- SrCu₂ (P6/mmm, No. 191): phonons alone in r²SCAN, at 300 K r2SCAN electron mean free path at 300 K 19.6 nm
- LiOsBe₃Si (R3m, No. 160): phonons alone in r²SCAN, at 300 K r2SCAN electron mean free path at 300 K 3.4 nm
- MgCu2-type SrAl2 (Fd-3m): phonons alone in r²SCAN, at 300 K r2SCAN electron mean free path at 300 K 7.9 nm
- LaHfN₂ (R-3m, No. 166): phonons alone in r²SCAN, at 300 K r2SCAN electron mean free path at 300 K 6.7 nm
- Ti₂ZnAl₅ (I4/mmm, No. 139): phonons alone in r²SCAN, at 300 K r2SCAN electron mean free path at 300 K 13.7 nm
- LiSn₃ (I4/mmm, No. 139): phonons alone in r²SCAN, at 300 K r2SCAN electron mean free path at 300 K 4.1 nm
- Li₂PdH₂ (I4/mmm, No. 139): phonons alone in r²SCAN, at 300 K r2SCAN electron mean free path at 300 K 38.6 nm
- ScMgB (P-3m1, No. 164): phonons alone in r²SCAN, at 300 K r2SCAN electron mean free path at 300 K 8.4 nm
- CaAu₅ (F-43m, No. 216): phonons alone in r²SCAN, at 300 K r2SCAN electron mean free path at 300 K 6.9 nm
- Ni2AlSi (P63/mmc): phonons alone in r²SCAN, at 300 K r2SCAN electron mean free path at 300 K 20.2 nm
- shandite-type Rh₃Tl₂S₂: phonons alone in r²SCAN, at 300 K r2SCAN electron mean free path at 300 K 2.5 nm
- LuMgNiIn₄ (P4/mmm, No. 123): phonons alone in r²SCAN, at 300 K r2SCAN electron mean free path at 300 K 14.7 nm
- LiMgRhZn (F-43m, No. 216): phonons alone in r²SCAN, at 300 K r2SCAN electron mean free path at 300 K 15.6 nm
- Li₄IrGe (Immm, No. 71): phonons alone in r²SCAN, at 300 K r2SCAN electron mean free path at 300 K 10.6 nm
- ZrBeB (P-6m2, No. 187): phonons alone in r²SCAN, at 300 K r2SCAN electron mean free path at 300 K 7.8 nm
- 1T-nickel ditelluride (P-3m1, No. 164): phonons alone in r²SCAN, at 300 K r2SCAN electron mean free path at 300 K 6.4 nm
- Ba₃Al₂Si₂ (Immm, No. 71): phonons alone in r²SCAN, at 300 K r2SCAN electron mean free path at 300 K 5.2 nm